DFT results

## Tl2CdSiTe4 in I-42m
HSEsol results
calculated electronic band gap: 0.93 eV

## LiAuF4 in P-42c
HSE results
calculated electronic band gap: 3.90 eV